compound & space group & method & result \\
\hline
Al$_2$CNZr$_4$ & P$\bar{3}$m1, No. 164 & PBEsol & volume of the unit cell 132.4 Å³; number of atoms in the cell 8 \\
Na6SbBi & P-6m2 & SevenNet-0 (machine-learned potential) & volume of the unit cell (8 atoms) 247.4 Å³; volume per atom 30.92 Å³ \\
RuSi$_3$W$_2$Zr$_3$ & Amm2, No. 38 & PBE & volume of the unit cell (Z = 2) 298.1 Å³ \\
LaPS & Pnma, No. 62 & PBE & volume of the unit cell 274.6 Å³; number of atoms in the cell 12 \\
Cl$_3$LuSc & C2/m, No. 12 & HSEsol & volume of the unit cell (20 atoms) 543.2 Å³ \\
PdPt$_2$Sc & P4/mmm, No. 123 & HSE06 & volume of the unit cell (Z = 1) 62.77 Å³ \\
CeZnSi & P-6m2 & r²SCAN & volume of the unit cell 64.74 Å³; number of atoms in the cell 3 \\
hafnium oxysulfide & R3m, No. 160 & PBE & volume of the unit cell (hexagonal axes) 192.1 Å³; number of formula units Z 3 \\
Cd$_5$S$_2$SeTe$_2$ & R3m, No. 160 & PET-OMat-S (machine-learned potential) & volume of the unit cell (hexagonal axes) 923.4 Å³; number of formula units Z 3 \\
Au$_2$In & Fd$\bar{3}$m, No. 227 & HISS & volume of the unit cell 484.3 Å³; number of formula units Z 8; volume per atom 20.18 Å³ \\
F$_6$KU & R$\bar{3}$, No. 148 & LDA+U & volume of the unit cell (hexagonal axes, Z = 3) 344.5 Å³; volume per atom 14.35 Å³ \\
Rb & I4/mmm & r²SCAN & volume of the unit cell 189.9 Å³; number of atoms in the cell 2 \\
Ba$_2$Ga$_2$O$_6$Sr & I4/mmm, No. 139 & r²SCAN & volume of the unit cell (22 atoms) 323.2 Å³ \\
ditungsten nitride & Pmmn, No. 59 & HSEsol & volume of the unit cell 70.40 Å³; number of atoms in the cell 6 \\
BaCaSn3O8 & Cm & MACE-MPA-0+D3(BJ) (machine-learned potential) & volume of the unit cell (Z = 2) 396.6 Å³; volume per atom 15.25 Å³ \\
YAgSeS & P3m1 & LDA & volume of the unit cell (Z = 3) 275.6 Å³; volume per atom 22.96 Å³ \\
silicon disulfide & C2/c, No. 15 & r²SCAN+rVV10 & volume of the unit cell (24 atoms) 556.8 Å³ \\
AsSc$_3$Te$_2$ & R$\bar{3}$m, No. 166 & r²SCAN+rVV10 & volume of the unit cell (hexagonal axes, 18 atoms) 422.3 Å³; volume per atom 23.46 Å³ \\
polar lithium osmate & - & r²SCAN & volume of the unit cell (hexagonal axes) 293.4 Å³; number of formula units Z 6; volume per atom 9.780 Å³ \\
Pt & R-3m & HSE06 & volume of the unit cell (hexagonal axes, 9 atoms) 137.1 Å³; volume per atom 15.23 Å³ \\
AsGa$_4$P$_3$ & Cm, No. 8 & PET-OMat-S (machine-learned potential) & volume of the unit cell 344.9 Å³; number of formula units Z 2 \\
silica & Cc, No. 9 & r²SCAN & volume of the unit cell (Z = 8) 361.3 Å³ \\
Au3Ag2Sn & R32 & HSE06 & volume of the unit cell (hexagonal axes) 330.3 Å³; number of atoms in the cell 18 \\
CrMnMo$_2$ & Fm$\bar{3}$m, No. 225 & HSE06 & volume of the unit cell 210.9 Å³; number of atoms in the cell 16; volume per atom 13.18 Å³ \\